{"formula": "YbNi4In", "sg": "F-43m", "xc": "r2SCAN", "cell volume [Å³]": 335.5, "number of formula units Z": 4}
{"formula": "LiGeCl3", "sg": "P63", "xc": "r2SCAN", "cell volume [Å³]": 246.4, "number of formula units Z": 2}
{"formula": "Be2BO3H", "sg": "R-3c", "xc": "r2SCAN", "cell volume (hexagonal axes, 42 atoms) [Å³]": 400.6, "volume per atom [Å³]": 9.538}
{"formula": "Sr6IrRhC6P4N2", "sg": "Pm", "xc": "PET-OMat-S (machine-learned potential)", "cell volume [Å³]": 438.3, "number of atoms in the cell": 20}
{"formula": "hexagonal copper gold germanide Cu6AuGe", "sg": "P-6m2, no. 187", "xc": "r2SCAN", "cell volume [Å³]": 101.9, "number of atoms in the cell": 8}
{"formula": "2H-CuInO2", "sg": "P63/mmc", "xc": "PBE", "cell volume (8 atoms) [Å³]": 114.2, "volume per atom [Å³]": 14.28}
{"formula": "rhombohedral CdZnRbBO3Cl2", "sg": "R3, no. 146", "xc": "vdW-DF3-opt1", "cell volume (hexagonal axes, 27 atoms) [Å³]": 613.0}
{"formula": "rhombohedral americium tungsten oxide Am6WO12", "sg": "R-3, no. 148", "xc": "r2SCAN", "cell volume (hexagonal axes, 57 atoms) [Å³]": 838.5, "volume per atom [Å³]": 14.71}
{"formula": "rhombohedral iron chromium vanadium oxide Fe2CrVO6", "sg": "R-3, no. 148", "xc": "r2SCAN", "cell volume (hexagonal axes) [Å³]": 594.0, "number of atoms in the cell": 60, "volume per atom [Å³]": 9.900}
{"formula": "rock-salt indium nitride", "sg": "Fm-3m, no. 225", "xc": "PET-MAD-S 1.6 (machine-learned potential)", "cell volume (8 atoms) [Å³]": 100.7}
{"formula": "β-lithium antimonide", "xc": "PBEsol", "cell volume (Z = 4) [Å³]": 275.7}
{"formula": "tetragonal lanthanum magnesium tin antimonide LaMgSnSb", "sg": "P4/nmm, no. 129", "xc": "r²SCAN+rVV10", "cell volume (Z = 2) [Å³]": 221.9}
{"formula": "Al3InGa6P10", "sg": "P1", "xc": "r2SCAN", "cell volume (20 atoms) [Å³]": 416.6}
{"formula": "rhombohedral lead zirconium nitride PbZrN2", "sg": "R-3m, no. 166", "xc": "SevenNet-0 (machine-learned potential)", "cell volume (hexagonal axes, 12 atoms) [Å³]": 182.8}
{"formula": "Ba2TiSnO6", "sg": "P4/mmm", "xc": "CHGNet 0.3.0+D3(BJ) (machine-learned potential)", "cell volume (Z = 1) [Å³]": 136.7}
{"formula": "trigonal FeCrSeTe", "sg": "P3m1, no. 156", "xc": "PBEsol", "cell volume (Z = 1) [Å³]": 68.12}
{"formula": "triclinic calcium gold fluoride CaAuF5", "sg": "P-1, no. 2", "xc": "r2SCAN", "cell volume [Å³]": 118.7, "number of atoms in the cell": 7}
{"formula": "Ba3Ga4O9", "sg": "R-3m", "xc": "r2SCAN", "cell volume (hexagonal axes, Z = 3) [Å³]": 610.7}
{"formula": "monoclinic scandium hafnium oxide Sc3HfO6", "sg": "P2_1/m, no. 11", "xc": "r2SCAN", "cell volume (Z = 2) [Å³]": 219.7}
{"formula": "tetragonal intermetallic Ta3PdNi2", "sg": "P4/mmm, no. 123", "xc": "SOGGA11", "cell volume [Å³]": 92.65, "number of formula units Z": 1}
{"formula": "AgCu2NbSe4", "sg": "P-42m", "xc": "r2SCAN", "cell volume [Å³]": 198.3, "number of formula units Z": 1}
{"formula": "TiCo2Al", "sg": "P4/mmm", "xc": "PBEsol", "cell volume [Å³]": 47.76, "number of formula units Z": 1, "volume per atom [Å³]": 11.94}
{"formula": "cubic intermetallic Ru7Pd", "sg": "Im-3m, no. 229", "xc": "PET-OMat-S (machine-learned potential)", "cell volume (Z = 2) [Å³]": 230.3, "volume per atom [Å³]": 14.39}
{"formula": "cubic intermetallic LiPtIn2", "sg": "Fm-3m, no. 225", "xc": "r2SCAN", "cell volume (Z = 4) [Å³]": 280.9}